formula	symmetry	case	theory	cell volume per atom [Å³ per atom]
Cs2TlSbO4	I-4	-	r2SCAN+rVV10	23.7
BiSbSTe₂	#8	-	rVV10	31.9
SnGaCu₆	#25	-	r2SCAN	13.1
ordered TiW₀.₂₅Mo₀.₇₅C	#160	-	BEEF-vdW	12.7
Hf5TaAg2	P-4m2	+2.4% uniaxial strain along [001]	PBEsol	19.7
CuLaSrS₃	#63	-1.6% axial strain in the [010] direction	r2SCAN	23.6
CuYCa	#107	-	r2SCAN	26.9
Ni2Pd2SbAs	P4mm	-	SevenNet-l3i5 (machine-learned potential)	15.4